Computed values

ZrIr3 on InAlAs2(001) by r²SCAN => energy per unit interface area 0.78 J/m²
ScPt on top of 6H-SiC(0001) by r²SCAN => energy per unit interface area 1.62 J/m²
Ho on top of AlSb(001) by r²SCAN => energy per unit interface area -1.92 J/m²
SrSi on top of Si(001), with Sc segregation by r²SCAN => energy per unit interface area 0.28 J/m²
ZrRu2 on c-BN(001) by r²SCAN => energy per unit interface area 3.48 J/m²
Nb$_4$N$_5$ on top of BeTe(110) by r²SCAN => energy per unit interface area 1.13 J/m²
Ti5Ge3 on AlN(000-1) by r²SCAN => energy per unit interface area 1.09 J/m²
TaB on H-terminated diamond(111) by r²SCAN => energy per unit interface area 2.31 J/m²
NiAl on top of Ge(110) by r²SCAN => energy per unit interface area 1.22 J/m²